{"formula": "tetragonal GeSn4Te5", "sg": "I4", "xc": "r2SCAN", "cell volume V [Å³]": 633.2, "number of formula units Z": 2}
{"formula": "orthorhombic Al8CuFeIr4", "sg": "Pmmm", "xc": "r2SCAN", "cell volume V [Å³]": 202.8, "number of formula units Z": 1}
{"formula": "cubic rubidium cadmium trifluoride", "xc": "PET-MAD-S 1.6 (machine-learned potential)", "unit cell volume [Å³]": 85.63, "number of atoms in the cell": 5}
{"formula": "trigonal Cd3Pb3SSe5", "sg": "P3m1", "xc": "r2SCAN", "volume of the unit cell (12 atoms) [Å³]": 307.2, "volume per atom [Å³]": 25.60}
{"formula": "NiMn", "sg": "P4/mmm", "xc": "PBEsol", "volume of the unit cell (2 atoms) [Å³]": 21.90}
{"formula": "trigonal As3Ga8P4Sb", "sg": "P3m1", "xc": "PBEsol", "unit cell volume (16 atoms) [Å³]": 352.4}
{"formula": "orthorhombic BiIZn", "sg": "Cmcm", "xc": "r2SCAN+D3(BJ)", "volume of the unit cell [Å³]": 429.3, "number of atoms in the cell": 12}
{"formula": "hexagonal Bi2CTi2", "sg": "P6_3/mmc", "xc": "r2SCAN", "unit-cell volume (10 atoms) [Å³]": 208.9, "volume per atom [Å³]": 20.89}
{"formula": "hcp aluminum", "sg": "P6_3/mmc", "xc": "PBE", "volume of the conventional unit cell (2 atoms) [Å³]": 33.25}
{"formula": "rhombohedral BrHILa", "sg": "R3m", "xc": "rVV10", "unit cell volume (hexagonal axes, 12 atoms) [Å³]": 335.3}
{"formula": "triclinic H4K4S3Te", "sg": "P1", "xc": "MACE-MPA-0+D3(BJ) (machine-learned potential)", "remark": "doubtful", "unit cell volume [Å³]": 279.2, "number of formula units Z": 1}
{"formula": "Fe3Co3Pd2", "sg": "P4mm", "xc": "EAM (force field)", "conventional cell volume [Å³]": 97.74, "number of atoms in the cell": 8, "volume per atom [Å³]": 12.22}